Simulation summary

PBEsol, quasi-harmonic to first order, at constant pressure run on AcNbO4 (space group I41/a) finished: molar heat capacity C_p at 300 K using the PBEsol functional = 118.8 J/(mol K)
PBEsol run on MgAg2Zn (space group Fm-3m) finished: lowest Γ-point phonon frequency excluding acoustic modes (imaginary reported as negative) = 99.75 cm-1, linear CTE α_avg (300 K) = 21.53 ppm/°C, macroscopic Grüneisen parameter at 300 K = 2.427, C_p at 300 K = 100.72 J/(mol K), entropy at 298.15 K = 161.20 J/(mol K)
PET-OMAD-S (machine-learned potential) run on rutile SnO2 (space group P42/mnm, tetragonal), relaxed from the Pnnm structure finished: entropy at 298.15 K = 57.03 J/(mol K); vs measured: standard entropy 49.04 J/(mol K) (tetragonal, 298 K)
PBEsol run on CdHgZnTe3 (space group P3m1) finished: lowest Γ-point phonon frequency excluding acoustic modes (imaginary reported as negative) = 20.98 cm-1, linear CTE α_avg (300 K) = 5.764 ppm/°C, macroscopic Grüneisen parameter at 300 K = 0.603, C_p at 300 K = 146.40 J/(mol K), entropy at 298.15 K = 285.36 J/(mol K)
PBEsol, quasi-harmonic to first order, at constant pressure, with the electrons' part, if any run on hafnium molybdenum gallium hydride (Hf3Mo2Ga3H) (space group P63/mcm, hexagonal) finished: molar heat capacity C_p at 300 K using the PBEsol functional = 209.7 J/(mol K)
PET-OMAD-S (machine-learned potential) run on LiPd intermetallic (space group P-6m2, hexagonal) finished: entropy at 298.15 K = 54.78 J/(mol K)
PET-OMAD-S (machine-learned potential) run on Cr3Si-type Mo3Si finished: lowest Γ-point phonon frequency excluding acoustic modes (imaginary reported as negative) = 148.6 cm-1, linear CTE α_avg (300 K) = 5.587 ppm/°C, macroscopic Grüneisen parameter at 300 K = 1.609, C_p at 300 K = 89.92 J/(mol K), entropy at 298.15 K = 97.96 J/(mol K); vs measured: linear thermal expansion coefficient 7.11 10⁻⁶/K (cubic), heat capacity 93.1 J/(mol K) (single crystal, 298 K), standard entropy 25.4 cal/(mol K) (298 K)
PBEsol run on RuPd3 intermetallic (space group Pm-3m, cubic) finished: linear CTE α_avg (300 K) = 9.594 ppm/°C, macroscopic Grüneisen parameter at 300 K = 2.365, C_p at 300 K = 101.04 J/(mol K), entropy at 298.15 K = 137.28 J/(mol K)
PBEsol+DMFT at 600 K with a fixed double counting run on Fe2AsS3 (space group Pm, monoclinic), double counting: fixed, kelvin: 600 finished: DMFT magnetic-ion character of the band-edge states (lesser of the two edge values, 0 if there is no gap or a broad band defines it) = 0.0 %, electronic heat capacity coefficient by DMFT = 18.6 mJ/(mol K²)
PBEsol run on mercury telluride (HgTe) (space group F-43m, cubic) finished: linear CTE α_avg (300 K) = 5.572 ppm/°C, macroscopic Grüneisen parameter at 300 K = 0.598, C_p at 300 K = 49.14 J/(mol K), entropy at 298.15 K = 106.36 J/(mol K); vs measured: linear thermal expansion coefficient 4.6 10⁻⁶/K (300 K), Grüneisen parameter -1.2 (limit T to 0 K, from thermal data), heat capacity 54.8 J/(mol K) (coloradoite, 298 K), standard entropy 111.5 J/(mol K) (sphalerite, 298 K)
PBEsol, harmonic run on cesium barium lutetium sulfide (CsBa2LuS4) (space group Cmmm, orthorhombic) finished: edge ratio ν_high/ν_low of the lowest-frequency vibrational band gap calculated with PBEsol (1 if no gap opens) = 1, ZPE (PBEsol) = 25.8 meV atom⁻¹, vibrational entropy at 298 K (PBEsol) = 312.0 J/(mol K), PBEsol harmonic phonon heat capacity C_V at 298 K = 190.4 J/(mol K)
PET-OMat, harmonic, at constant volume, on a structure that the potential relaxed and DFT didn't run on manganese vanadium oxide (MnV2O7) (space group C2, monoclinic) finished: MLIP harmonic C_V(298 K) = 182 J/(mol K)